First-principles data

| Compound | Space group | Method | Volume of the unit cell (hexagonal axes, Z = 6) [Å³] |
|---|---|---|---|
| SrSnO3 | R-3c | PET-OMat-S (machine-learned potential) | 413.9 |